Calculated properties

Crystal, Symmetry, System, Method, Result
Zr2SnC MAX phase, P63/mmc, -, r²SCAN+rVV10, work of adhesion to MgO(001) by r2SCAN+rVV10 1.18 J/m²; wetting ratio with MgO(001) by r2SCAN+rVV10 0.27
In3S4, Cmmm, "-3% uniaxial strain along [010], other dimensions held", BEEF-vdW, calculated band gap 0.0 eV